First-principles data

r2SCAN run on Sn4Cu4Zr3 (space group I-42m, #121) finished: real part of the dielectric function at 633 nm = 4.3, dielectric loss factor ε″ at 633 nm wavelength = 21
r²SCAN with HSE06's shift run on amorphous GeAsSe (atomic ratio Ge:As:Se = 36:29:35) (remark: a learned potential made the glass) finished: refractive index at 1550 nm = 3.749